DFT results

PBEsol run on Si: silicon with 1 Al added and 3 Si removed, in charge state +1, structure 7d2b45 finished: energy from the start = 0.00 eV
PBEsol run on SiO2: α-quartz with 1 C, 1 Na and 1 O added, in charge state +1, structure df5c56 finished: energy from the start = -0.17 eV